First-principles data

CaMnRuSi2 in I-4m2, spins up-up-down / HISS / density of states within about 0.4 eV of the Fermi level: 0.311 states/eV per atom / spin polarisation near the Fermi level: 0.10 % / largest spin moment on one atom: 3.803 μB